Calculated properties

CaLa2F8 (C2/m) by r²SCAN shifted to the HSE06 gap => photon energy hν at the 1 per micron onset of direct absorption 9.76 eV, calculated energy difference ΔE (absorption onset minus band gap) 0.06 eV, photon energy hν at the 10 per micron onset of direct absorption 9.96 eV, coefficient of direct absorption for 589 nm light 0.00 per μm, η_max of an ideal 0.5 μm thick solar cell (direct transitions only) 0.0 %
C13H14N6O3 (P-1) by r²SCAN+rVV10 shifted to the HSE06 gap => photon energy hν at the 1 per micron onset of direct absorption 4.28 eV, calculated energy difference ΔE (absorption onset minus band gap) 0.03 eV, photon energy hν at the 10 per micron onset of direct absorption 4.60 eV, coefficient of direct absorption for 589 nm light 0.00 per μm, η_max of an ideal 0.5 μm thick solar cell (direct transitions only) 0.0 %
orthorhombic sodium monouranate (Pccn, No. 56) by r²SCAN shifted to the HSE06 gap => photon energy hν at the 1 per micron onset of direct absorption 4.44 eV, calculated energy difference ΔE (absorption onset minus band gap) 0.47 eV, photon energy hν at the 10 per micron onset of direct absorption 4.66 eV, coefficient of direct absorption for 589 nm light 0.00 per μm, η_max of an ideal 0.5 μm thick solar cell (direct transitions only) 0.0 %
monoclinic AgC₅O₃NH₄S (C2, No. 5) by r²SCAN+rVV10 shifted to the HSE06 gap => photon energy hν at the 1 per micron onset of direct absorption 3.77 eV, calculated energy difference ΔE (absorption onset minus band gap) 0.04 eV, photon energy hν at the 10 per micron onset of direct absorption 4.87 eV, coefficient of direct absorption for 589 nm light 0.00 per μm, η_max of an ideal 0.5 μm thick solar cell (direct transitions only) 0.3 %